Within DFT-r2SCAN, tetragonal Sc2ZrPdO (P4/mmm, #123) is found to have a main component Vzz of the EFG tensor at Sc of -1.65 ×10²¹ V/m², a quadrupole asymmetry parameter for scandium of 0.91, a magnitude of e²qQ/h at the Sc site of 8.77 MHz, a highest NQR transition frequency for Sc of 1.71 MHz, a main component Vzz of the EFG tensor at Zr of -2.19 ×10²¹ V/m² and a quadrupole asymmetry parameter for zirconium of 0.00.